crystal  functional  work of separation [J/m²]  shortest distance across [Å]  interface dipole [eV]
F-43m InAs(110) on Ia-3 Gd2O3(110)  r²SCAN+rVV10  0.670  2.16  1.78
SmSI(0001) grown on InGaAs2(100) [zincblende (110)]  r²SCAN+rVV10  0.209  3.59  -0.342